Computed values

According to r2SCAN+rVV10, the TiAl$_3$(112) (I4/mmm)/ZnO(11$\bar{2}$0) (P6$_3$mc) interface (remark: this method failed a lab check: work of separation) has a work of separation of 2.43 J/m².

According to r2SCAN+rVV10, P6/mmm YGa2(10-11) on F-43m GaAs(110) (remark: this method failed a lab check: work of separation) has a work of separation of 1.40 J/m².

According to r²SCAN, LiSr$_3$NbO$_6$ in R$\bar{3}$c has a mean Bader charge (Li) of 0.91 e, a mean Bader charge (Sr) of 1.59 e, a mean Bader charge (Nb) of 2.79 e and a mean Bader charge (O) of -1.41 e.

At the GGA-PBEsol level, MnNiFe6Co6 in Amm2 shows a formation energy of 0.0 eV per atom.

According to r2SCAN+U and HSE06, kröhnkite-type Na$_2$Mn(SO$_4$)$_2$·2H$_2$O has a highest polar longitudinal frequency of 3403 cm-1.

According to r2SCAN+rVV10 shifted to the HSE06 gap, Ag$_2$ReBr$_6$ in R$\bar{3}$ has a refractive index at long wavelengths of 2.27, an electronic permittivity of 5.13, a refractive index at 589 nm of 2.49, a birefringence at long wavelengths of 0.132, a birefringence at 589 nm of 0.236 and an onset of direct absorption at 1 per μm of 2.40 eV.

At the r2SCAN+rVV10 level, LaTeBr in Pnma shows an energy above hull of 0.0 meV/atom, a cohesive energy of 4.82 eV/atom, a density of 6.34 g/cm³ and a formation energy with spin-orbit coupling of -2.076 eV/atom.

At the r²SCAN level, Th$_6$RuSn$_2$ in P$\bar{6}$2m shows a reflectance (450 nm) of 58 %, a reflectance (550 nm) of 61 %, a reflectance (633 nm) of 68 % and a reflectance (650 nm) of 68 %.